We ran r2SCAN+rVV10 on the cubic CsPbCl3(110)/cubic La2Hf2O7(110) interface and found that its work of separation is 0.52 J/m^2, its d_min (film–substrate) is 2.28 angstrom and its interface dipole barrier is 0.96 eV.

We ran r2SCAN on Ni2Ir3B3 (Imm2) and found that its D_calc is 14.60 g cm⁻³, its energy above the lowest-energy combination of other phases is 102 meV atom⁻¹, its cohesive energy per atom is 6.31 eV per atom and its total density of states (TDOS) at EF is 0.51 per eV per atom.

We ran BEEF-vdW on fluorite-type lanthanum dihydride (Fm-3m) and found that its magnetic moment per atom is 0.00 Bohr magnetons per atom.

When hexagonal Ba7At2Cl12 (P-6) is calculated with r2SCAN+rVV10, the average net Bader charge per Ba atom is 1.60 e, the average net Bader charge per At atom is -0.72 e and the average net Bader charge per Cl atom is -0.81 e.

We ran r2SCAN on tetragonal Ba2Au4In3Ga (P-4m2) and found that its ρλ along the worst axis is 31.7 ×10⁻¹⁶ Ω m².

When monoclinic Sr3Al2P4 (C2/c) is calculated with time-dependent r2SCAN, the main EELS peak energy (TDDFT) is 14.8 eV.

We ran r2SCAN+rVV10 with HSE06 band edges on Fm-3m Al(100) on P-42m AgIn5Se8(001) (remark: this method failed a lab check: a barrier's change between two metals on one substrate) and found that its Schottky barrier to the conduction band is -0.10 eV and its Schottky barrier to the valence band is 1.28 eV.

We ran r2SCAN+rVV10 on P42/mnm IrO2(110) on Fm-3m NdSb(100) and found that its work of separation is 2.40 J/m^2, its d_min (film–substrate) is 2.27 angstrom and its ΔΦ (IrO2 relative to NdSb) is 2.09 eV.

When monoclinic Cs3LiTh2S6 (C2/m) is calculated with r2SCAN with spin–orbit coupling, the valence-band spin splitting is 0.00 meV, the valence-band spin-splitting strength αv is 0.00 eV Å, the energy separation of the spin-split conduction bands is 0.00 meV and the coefficient α of the linear-in-k spin splitting in the conduction band is 0.00 eV Å.

When cubic BaSr3Au4 (Im-3m) is calculated with r2SCAN, the real part ε1 of the complex permittivity for 633 nm light is -3.3 and the ε2 at 633 nm is 6.0.

We ran HSE06 on O replacing N (O_N) in monoclinic cesium tetraazidopalladate(II) (P21/c) (site 4e at 0.23 0.52 0.08) and found that its (+/0) CTL above the VBM is 1.59 eV, its (+/0) CTL below the CBM is 1.41 eV, its (0/-) CTL above the VBM is 1.99 eV and its (0/-) CTL below the CBM is 1.01 eV.

When triclinic Fe5P6TeO24 (P1) is calculated with r2SCAN+U, the energy above the convex hull is 62 meV atom⁻¹, the D_calc is 3.64 g cm⁻³ and the formation energy with SOC is -2.079 eV per atom.